r2SCAN predicts that Fe2PrSi2 in I4/mmm, #139 (remark: metallic, and in good metals electrons carry most of the heat) has a ratio of bulk modulus to shear modulus of 1.71, a longitudinal elastic wave velocity (vl) of 5.84 km/s, a transverse elastic wave velocity vt of 3.35 km/s, an average speed of sound of 3.72 km/s, a ΘD of 433 K and a minimum lattice thermal conductivity κ_min of 1.1 W/(m·K).
r²SCAN+rVV10 gives amorphous (ZnO)0.658(In2O3)0.235(Ga2O3)0.107 (remark: a learned potential made the glass) a ρ of 6.10 g/cm3.
r2SCAN predicts that Al9Pd2Y3 in Immm, #71 has a ⟨q_Bader⟩(Y) of 1.55 e, a ⟨q_Bader⟩(Pd) of -2.38 e and a ⟨q_Bader⟩(Al) of 0.01 e.
r2SCAN predicts that a (110)-oriented surface of defect chalcopyrite zinc gallium selenide (a half layer of GaSe2 termination above Se) has an outward displacement of the outermost Se atoms relative to the slab centre of -0.02 Å and an outward displacement of the outermost Ga atoms relative to the slab centre of -0.41 Å.
r²SCAN+SOC gives conduction-band electrons in Cr2ScRbO8 in C2/m, #12 a thermopower S with 1e+18 carriers/cm³ at 300 K of -583 μV/K, a thermopower S with 1e+19 carriers/cm³ at 300 K of -386 μV/K, a thermopower S with 1e+20 carriers/cm³ at 300 K of -198 μV/K and a thermopower S with 1e+21 carriers/cm³ at 300 K of -77 μV/K.
r²SCAN+rVV10 gives InY5Se4 in I4/m, #87 a 4d orbital population per Y atom (occupied states) of 2.1, a 5s orbital population per In atom (occupied states) of 1.2, a band center ε_5s − EF of occupied In states of -5.84 eV, a 5p orbital population per In atom (occupied states) of 2.6, a band center ε_5p − EF of occupied In states of -1.46 eV and a 4p orbital population per Se atom (occupied states) of 4.6.
r2SCAN predicts that YMg4Ga2 in P42/mnm has a free-carrier plasma frequency of 4.03 eV, a Fermi velocity vF (rms) of 5.62 ×10⁵ m/s, a figure of merit ρ0λ of 18.2 ×10⁻¹⁶ Ω m², a lowest free-carrier plasma energy of 3.98 eV, a highest plasma frequency ωp in any direction of 4.12 eV and a ρ × λ (best axis) of 17.3 ×10⁻¹⁶ Ω m².
r2SCAN gives a (101)-oriented surface of orthorhombic PdTi martensite (Ti termination above Ti) a workfunction of 3.71 eV.